First-principles data

Compound	Space group	Theory	Square of the largest thickness-shear coupling factor k [%]	Maximum effective transverse piezoelectric coefficient e_31,f [C/m2]	max. energy harvesting FoM [GPa]
W2SeS3	Pm, No. 6	r²SCAN+rVV10 and r²SCAN	1.0	0.43	1.6